Computed values

## GeILa (space group P-3m1), two-dimensional (2D) nanosheet, 2 ML
r2SCAN+D3(BJ) results
remark: doubtful
cleavage energy: 0.2 J/m²

## SnTe (tin telluride) (space group Pnma), two-dimensional (2D) nanosheet, 1 monolayer
r2SCAN+rVV10 results
cleavage energy: 0.5 J/m²

## GeSSe7Sn3 (space group Cm), two-dimensional (2D) nanosheet, 2 ML
PET-MAD-S 1.6+D3(BJ) (machine-learned potential) results
cleavage energy: 0.3 J/m²

## ZrSn2S6 (space group P-31m), sheet, 3 layers
PET-OMAD-S+D3(BJ) (machine-learned potential) results
cleavage energy: 0.5 J/m²

## ScTaO4 (scandium tantalum oxide) (space group P2/m), two-dimensional (2D) nanosheet, 1 monolayer
r2SCAN+D3(BJ) results
cleavage energy: 0.3 J/m²

## tolbachite (Cl2Cu), two-dimensional (2D) nanosheet, 5 ML
rev-vdW-DF2 results
cleavage energy: 0.2 J/m²

## At2Cd (space group R-3m), two-dimensional (2D) nanosheet, 2 ML
PET-MAD-S 1.6+D3(BJ) (machine-learned potential) results
cleavage energy: 0.3 J/m²

## In2ZrSe3 (indium zirconium selenide) (space group P2_1/m), two-dimensional (2D) nanosheet, 2 ML
r2SCAN+rVV10 results
cleavage energy: 0.4 J/m²

## AgCrFO3 (space group C2/m), two-dimensional (2D) nanosheet, 1 monolayer
r2SCAN+D3(BJ) results
cleavage energy: 0.4 J/m²

## HfS3Te3Zr2 (space group P1), two-dimensional (2D) nanosheet, 2 ML
rVV10 results
cleavage energy: 0.4 J/m²

## Na2TcI6 (sodium technetium iodide) (space group R-3), two-dimensional (2D) nanosheet, 2 ML
rVV10 results
cleavage energy: 0.3 J/m²

## S2Se2TiZr (space group P2/m), two-dimensional (2D) nanosheet, 2 ML
rev-vdW-DF2 results
cleavage energy: 0.4 J/m²